Simulation summary

Crystal; Space group; Case; Method; Result
Ir₅Mn; P2/m, No. 10; (1 0 0) facet, half a layer of Mn termination above Ir; r²SCAN; displacement of surface manganese atoms away from the middle of the slab -0.11 angstrom
RhLa₃O₆; R3̄, No. 148; (101̄1) facet, half a layer of Rh termination above 2 O; r²SCAN; displacement of surface rhodium atoms away from the middle of the slab -0.70 angstrom
MoKCs₂F₆; Fm3̄m, No. 225; (1 1 0) facet, 2 F termination above Cs₂KMoF₂; r2SCAN+U; displacement of surface fluorine atoms away from the middle of the slab -0.23 angstrom
ZnSrSbF; P4/nmm, No. 129; (1 0 1) facet, Sb termination above ZnF; r²SCAN; displacement of surface antimony atoms away from the middle of the slab 0.15 angstrom
AuMg₂Ca; Cmcm, No. 63; (1 0 0) facet, AuMg2Ca termination above AuMg2Ca; r²SCAN; "displacement of surface calcium atoms away from the middle of the slab -0.09 angstrom; displacement of surface magnesium atoms away from the middle of the slab -0.04 angstrom; displacement of surface gold atoms away from the middle of the slab -0.19 angstrom"
CuSrP; P6₃/mmc, No. 194; (101̄2) facet, CuP termination above 2 Sr; r²SCAN; "displacement of surface copper atoms away from the middle of the slab -0.26 angstrom; displacement of surface phosphorus atoms away from the middle of the slab -0.16 angstrom"
rhombohedral FeLaO₃; -; (101̄1) facet, half a layer of LaO termination above O; r2SCAN+U; "displacement of surface lanthanum atoms away from the middle of the slab -0.07 angstrom; displacement of surface oxygen atoms away from the middle of the slab -0.32 angstrom"
Al₂La₂Ge₃; C2/m, No. 12; (1 0 1̄) facet, Ge termination above Al; r²SCAN; displacement of surface germanium atoms away from the middle of the slab -0.22 angstrom